Computed values

We ran rVV10 on zinc-blende BeS (F-43m) and found that its unit cell volume is 116.9 Å³ and its number of atoms in the cell is 8. We ran r2SCAN+rVV10 on CdSnSbP (I212121) and found that its cell volume V (Z = 4) is 472.0 Å³ and its volume per atom is 29.50 Å³. We ran hybrid DFT (HSE06) on anhydrous lithium hydroxide (P4/nmm) and found that its unit cell volume is 56.52 Å³, its number of formula units Z is 2 and its volume per atom is 9.420 Å³. We ran DFT (r2SCAN) on K4PtO5 (C2) and found that its volume of the unit cell (20 atoms) is 349.4 Å³. When MgCd3S2Se2 (Fmm2) is calculated with DFT (PBEsol), the cell volume V is 828.2 Å³ and the number of formula units Z is 4. When aluminium sulphide (R-3c) is calculated with PET-OMat-S (machine-learned potential), the volume of the conventional unit cell (hexagonal axes, Z = 6) is 526.1 Å³. When spinel zinc indate is calculated with DFT (PBEsol), the volume of the conventional unit cell is 722.8 Å³ and the number of formula units Z is 8. When CaAu3Ga (I4mm) is calculated with DFT (r2SCAN), the volume of the conventional unit cell is 207.7 Å³ and the number of atoms in the cell is 10. When PbHg3S4 (I-42m) is calculated with DFT (r2SCAN), the volume of the unit cell is 450.1 Å³ and the number of formula units Z is 2. When orthorhombic lanthanum orthotantalate is calculated with DFT (r2SCAN), the cell volume V is 328.3 Å³ and the number of formula units Z is 4. We ran DFT (r2SCAN) on Ca2ZnHgAs2 (Cm) and found that its volume of the unit cell (12 atoms) is 290.7 Å³. We ran DFT (r2SCAN) on NbPt2Zn (I4/mmm) and found that its unit cell volume (8 atoms) is 122.9 Å³.